[r2SCAN+U and HSE06] CrF3 (P4/mbm): high-frequency dielectric constant = 2.40, ionic dielectric constant = 2.80, refractive index = 1.55, birefringence magnitude = 0.002, reflectivity below the band gap = 0.046, electronic contribution to the polarizability = 3.98 Å³ per formula unit; vs measured: CrF3 (R-3c): refractive index = 1.582 (at 589 nm, greatest principal value)
[r2SCAN+rVV10] C2/m NbTe2(20-1) on Pm-3m PrHg(111): ideal work of separation (W_sep) = 1.53 J/m², minimum interfacial distance = 3.09 Å, work function of the film minus that of the substrate = 2.39 eV
[HSE06+SOC] CuAg3S2 (I41/a, No. 88), holes: thermoelectric power (TEP) at 300 K with doping of 1e+18 per cubic centimetre = 712 μV/K, thermoelectric power (TEP) at 300 K with doping of 1e+19 per cubic centimetre = 514 μV/K, thermoelectric power (TEP) at 300 K with doping of 1e+20 per cubic centimetre = 315 μV/K, thermoelectric power (TEP) at 300 K with doping of 1e+21 per cubic centimetre = 118 μV/K
[DFT (r2SCAN)] AuCaSb (P63/mmc, No. 194): B0 = 59 GPa
[DFT (r2SCAN)] PdPt12Zn3 (P4/mmm): mean Bader atomic volume of palladium = 13.5 Å³, mean Bader atomic volume of platinum = 16.3 Å³, mean Bader atomic volume of zinc = 9.7 Å³
[DFT (r2SCAN)] WAgOF5 (C2/c, No. 15): enthalpy of formation = -2.39 eV atom⁻¹
[DFT (r2SCAN)] Al8Zn5Mo (I-4m2, No. 119): volume-specific absorption cross-section σ_abs/V of a small sphere in H₂O (400–700 nm) = 7.7 μm²/μm³, volume-specific absorption cross-section σ_abs/V of a small sphere in H₂O (700–1350 nm) = 3.1 μm²/μm³
[hybrid DFT (HSE06)] low-pressure Mg3BN3, Ga-for-B substitution (GaB), 1 in every 8 substituted: lattice parameter a = 3.531 Å, cell parameter along the c axis = 16.29 Å, doped-site bond distance d_avg, averaged over the 2 nearest neighbours = 1.729 Å, change in cell volume per atom = 1.543 %